First-principles data

formula & symmetry & theory & result \\
\hline
ScAlTaNbO$_{8}$ & Cm, No. 8 & DFT (PBEsol) & volume of the unit cell 305.3 Å³; number of atoms in the cell 24 \\
Bi$_{24}$O$_{32}$(BO$_{4}$)(BO$_{3}$) & R3, No. 146 & DFT (r2SCAN) & volume of the unit cell (hexagonal axes, 195 atoms) 3118 Å³; volume per atom 15.99 Å³ \\
LaLuSc$_{2}$O$_{6}$ & I$\bar{4}$2m, No. 121 & DFT (PBEsol) & volume of the unit cell 247.9 Å³; number of atoms in the cell 20 \\
CoPd & Pm-3m & DFT (PBE) & volume of the unit cell (2 atoms) 27.00 Å³ \\
Ca4Ru3IrGa2Si2 & Fmm2 & PET-MAD-S 1.6 (machine-learned potential) & volume of the unit cell 1007 Å³; number of formula units Z 4; volume per atom 20.97 Å³ \\
CaO$_{2}$ & Pa$\bar{3}$, No. 205 & r²SCAN+rVV10 & volume of the unit cell (Z = 4) 156.8 Å³; volume per atom 13.07 Å³ \\
K$_{6}$MnCl$_{8}$ & Fm$\bar{3}$m, No. 225 & PET-OMat-S (machine-learned potential) & volume of the unit cell 1975 Å³; number of formula units Z 4 \\
LaMg$_{2}$NbN$_{4}$ & Pnma, No. 62 & DFT (r2SCAN) & volume of the unit cell 478.4 Å³; number of atoms in the cell 32; volume per atom 14.95 Å³ \\
Ta$_{6}$W$_{5}$Os & Immm, No. 71 & r²SCAN+rVV10 & volume of the unit cell (Z = 2) 395.8 Å³ \\
GeSb$_{4}$Se$_{4}$ & P$\bar{3}$m1, No. 164 & rev-vdW-DF2 & volume of the unit cell 243.1 Å³; number of formula units Z 1 \\
In$_{2}$GaAsP$_{2}$ & Cc, No. 9 & r²SCAN+rVV10 & volume of the unit cell 584.0 Å³; number of formula units Z 4 \\
NbCu & Cmcm, No. 63 & DFT (r2SCAN) & volume of the unit cell 118.5 Å³; number of atoms in the cell 8 \\
MgAuSb & P6$_{3}$/mmc, No. 194 & DFT (PBEsol) & volume of the unit cell (6 atoms) 134.8 Å³; volume per atom 22.46 Å³ \\
TiSn$_{2}$ & Fddd, No. 70 & r²SCAN+rVV10 & volume of the unit cell 1060 Å³; number of formula units Z 16 \\
Ta$_{3}$WSe$_{2}$S$_{6}$ & Imm2, No. 44 & r²SCAN+rVV10 & volume of the unit cell 474.7 Å³; number of formula units Z 2 \\
Ba$_{6}$CaMg & I4/mmm, No. 139 & MACE-MPA-0 (machine-learned potential) & volume of the unit cell 868.6 Å³; number of formula units Z 2 \\